Simulation summary

CsInNpSe3 (#11) by r2SCAN+rVV10 => calculated E_g^SOC 0.00 eV
Ag2LuGaSe2Te2 (#5) by r2SCAN+D3(BJ)-ATM => hole effective mass m_h* harmonically averaged over directions 0.693 m_0
MgPdC (#143) by DFT-r2SCAN => average volume per atom 12.5 A^3/atom
ScBiO4 (#15) by PET-OMat-S (machine-learned potential) => lowest zone-center optical phonon frequency (negative if imaginary) 88.18 cm^-1
Ho2(C2O4)(HPO3)2·4H2O (#2) by DFT-HSE06 (remark: 4f levels left out) => calculated E_g (direct) 5.66 eV
Ba2Si (#62) by r2SCAN+rVV10 => K_0 25 GPa
rutile MgF2 (#136), electron carriers by PBEsol on HSE06 bands => 300 K effective mass for conductivity in the a direction 0.55 m_0, conductivity effective mass m*_σ along c (T = 300 K) 0.53 m_0
TaMoSi2C4 (#156) by PBEsol+DMFT => maximum dynamically screened moment of a d shell in the paramagnetic state 0.191 μB, max. d-shell μ_inst 1.747 μB, quasiparticle mass renormalization 1.109
Li2NaInCl6 (#146), -0.8% equibiaxial strain in (10-10) by CAM-B3LYP => calculated bandgap energy 8.11 eV
BiInGeO5 (#15) by DFT-r2SCAN (remark: has imaginary modes) => ion-clamped dielectric constant 4.62, n 2.15, optical birefringence 0.049, normal-incidence reflectivity from ε_∞ 0.133, electronic polarizability volume 14.1 Å³ per formula unit, maximum polar-mode LO frequency ω_LO 793 cm^-1
Zr3TiSe8 (#166), two-dimensional crystal, 1 ML by r2SCAN+D3(BJ) => cleaving energy 0.33 J/m^2
B6P (#166) by r2SCAN + SOC => energy separation of the spin-split valence bands 0.00 meV, coefficient α of the SOC-induced valence-band spin splitting 0.00 eV Å, CB spin splitting 0.00 meV, spin-splitting parameter α of the conduction band 0.00 eV Å
Al3C (#147) by DFT-r2SCAN => ΔH_f -0.04 eV per atom
Sr2Ca2AsBiO (#107), -3% equibiaxial strain in (110) by DFT-r2SCAN => average volume per atom 25.6 A^3/atom
WMoSe4 (#35), electron carriers by HSE06 + SOC => Seebeck coefficient S at T = 600 K and doping concentration 1e+18 cm⁻³ -661 μV/K, Seebeck coefficient S at T = 600 K and doping concentration 1e+19 cm⁻³ -463 μV/K, Seebeck coefficient S at T = 600 K and doping concentration 1e+20 cm⁻³ -275 μV/K, Seebeck coefficient S at T = 600 K and doping concentration 1e+21 cm⁻³ -126 μV/K
Sr5CaS6 (#12) by GW (G₀W₀@r2SCAN) => calculated bandgap energy 4.38 eV
ScSnNbO6 (#102), positive charge carriers (holes) by r2SCAN + SOC => Seebeck coefficient S at T = 900 K and doping concentration 1e+18 cm⁻³ 714 μV/K, Seebeck coefficient S at T = 900 K and doping concentration 1e+19 cm⁻³ 516 μV/K, Seebeck coefficient S at T = 900 K and doping concentration 1e+20 cm⁻³ 320 μV/K, Seebeck coefficient S at T = 900 K and doping concentration 1e+21 cm⁻³ 140 μV/K
Ge4S5Te3 (P3m1) by rev-vdW-DF2 => average volume per atom 22.6 A^3/atom
LaCuP2 (#119) by DFT (LDA) => ΔH_f -0.93 eV per atom
PdSnSe2 (#166), (11-20)-oriented surface, 7.9 Å slab by DFT-HSE06 => work function φ 4.60 eV
NbRuCoAl (#216) by PET-OMat-S (machine-learned potential) (remark: without LO-TO splitting) => maximum zone-center phonon frequency (no LO-TO splitting) 297 cm^-1
PdIn4 (#139) by DFT-r2SCAN => V_zz at the Pd nucleus -0.54 ×10²¹ V/m², asymmetry parameter η of the Pd EFG tensor 0.00, size of the Pd NMR quadrupolar coupling C_Q 8.59 MHz, position of the highest-frequency peak in the palladium NQR spectrum 2.58 MHz, V_zz at the In nucleus 11.2 ×10²¹ V/m², asymmetry parameter η of the In EFG tensor 0.24
NiAs-type MgTe (#194), (11-20)-oriented surface, 12.5 Å slab by DFT (LDA) => surface electron affinity χ 4.36 eV
NaSi2As3 (#137) by DFT-r2SCAN => crystal density 3.45 g/cm^3, formation energy with respect to competing phases 36 meV/atom, cohesive energy 3.42 eV per atom
CsMnI3 (#194) by r2SCAN+U+rVV10 and HSE06 => static ε_r 8.7
Ta3Pd (Cmmm), (100) surface, 6.9 Å film by DFT-PBEsol => DOS near E_F (about ±0.2 eV) 1.223 states/eV per atom
InF3 (#62) by DFT-HSE06 => calculated bandgap energy 5.52 eV; vs experiment: InF3 (R-3c): band gap 8.2 eV
Nb4MoGaAl2 (#140) by PBEsol with the coupling to phonons => linear specific heat coefficient 30.51 mJ/(mol K²)
SrSc(BO3)2 (#148) by DFT-r2SCAN => phonon free energy at 50 K 84 meV/atom, phonon free energy at 100 K 83 meV/atom, phonon free energy at 200 K 72 meV/atom, phonon free energy at 298 K 55 meV/atom, phonon free energy at 600 K -30 meV/atom, phonon free energy at 1000 K -194 meV/atom
half-Heusler MnCoSb (F-43m) by the relaxation of a second structure type (r2SCAN) => change in DFT band gap on transformation to the ZrBeSi-type structure 0.00 eV, ΔV/V_0 (original phase → ZrBeSi-type) -6.8 %
BaLa2O4 (#63), electron carriers by r2SCAN + SOC => Seebeck coefficient S at T = 600 K and doping concentration 1e+18 cm⁻³ -552 μV/K, Seebeck coefficient S at T = 600 K and doping concentration 1e+19 cm⁻³ -355 μV/K, Seebeck coefficient S at T = 600 K and doping concentration 1e+20 cm⁻³ -170 μV/K, Seebeck coefficient S at T = 600 K and doping concentration 1e+21 cm⁻³ -50 μV/K
SrCoIn4 (#51) by DFT-r2SCAN => shear modulus 33.7 GPa, modulus of elasticity in tension 82.9 GPa, negative ratio of transverse to axial strain 0.23, crystal density 7.13 g/cm^3, bulk modulus 51.1 GPa, universal elastic anisotropy (A_U) 0.33